r2SCAN meta-GGA run on Zr2Au3 (P4/nmm) finished: interband contribution to ε_2 at 0.5 eV = 46, interband contribution to ε_2 at 0.75 eV = 29, interband contribution to ε_2 at 1 eV = 21, interband contribution to ε_2 at 1.25 eV = 22, interband contribution to ε_2 at 1.5 eV = 21, interband contribution to ε_2 at 2 eV = 24